When Tl2Sn2S5 (space group C2/c) is calculated with r²SCAN+rVV10, the magnetic moment is 0.00 μB per formula unit.
We ran DFT (r2SCAN) on PtCr₆ (space group No. 148) and found that its magnetic moment per formula unit is 0.00 μB.
When MnBaSbF (space group No. 129) is calculated with r²SCAN+rVV10, the total spin moment is 0.00 μB/formula unit.
We ran r²SCAN+U on V₄CsSe₈O₂₄Cl (space group No. 79) and found that its total spin moment per formula unit is 4.00 μB.
When Ni₂Tl₃F₇ (space group No. 65) is calculated with r²SCAN+U+rVV10, the total spin moment is 0.00 μB per formula unit.
When Gd₄NS₃Cl₃ (space group No. 186) is calculated with DFT (r2SCAN), the net magnetic moment is 0.00 μB/formula unit.
When Ac₂CeTl₃Te₆ (space group No. 12) is calculated with r²SCAN+rVV10, the magnetic moment per formula unit is 1.00 μB.
When PtCa₂O₄ (space group No. 55) is calculated with DFT (r2SCAN), the total magnetic moment is 0.00 μB per formula unit.